Simulation summary

AgCoSn intermetallic (I4/mmm)
functional: DFT-PBEsol
remark: another spin order may be lower
magnetic moment: 0.50 μB per formula unit

Cs2Ti4O9 (C2/m)
functional: r2SCAN+rVV10
net magnetic moment: 0.00 μB per formula unit

LaTaF$_8$ (lanthanum tantalum fluoride) (P422)
functional: DFT-r2SCAN
total spin moment: 0.00 μB/formula unit

LaTiN$_2$ (lanthanum titanium nitride) (P4/nmm)
functional: DFT-PBEsol
total spin moment: 0.00 μB/formula unit

ErTeI (Pmmn)
functional: vdW-DF-cx
remark: 4f moments left out
total spin moment: 0.00 μB/formula unit

AgFeO2 (R-3m)
functional: DFT-PBE
remark: other calculations of this phase find no net moment
total magnetization per formula unit: 1.04 Bohr magnetons

AgCrF$_6$ (silver chromium fluoride) (P$\bar{1}$)
functional: r2SCAN+U
total magnetization per formula unit: 1.00 Bohr magnetons

Na$_3$SeS$_2$ (P$\bar{6}$2m)
functional: r2SCAN+rVV10
magnetic moment: 0.00 μB/formula unit

Sr$_2$LuOsO$_6$ (strontium lutetium osmium oxide) (P2$_1$/c)
functional: DFT-r2SCAN
total spin moment per formula unit: 0.00 μB

AuGe (gold germanide) (Pmma)
functional: DFT-r2SCAN
magnetic moment: 0.00 μB per formula unit

Rb$_2$NaMnF$_6$ (rubidium sodium manganese fluoride) (I4/mmm)
functional: DFT-PBEsol
magnetic moment: 4.0 μB per formula unit

dihafnium selenide (P6$_3$/mmc)
functional: DFT-r2SCAN
total magnetization per formula unit: 0.00 Bohr magnetons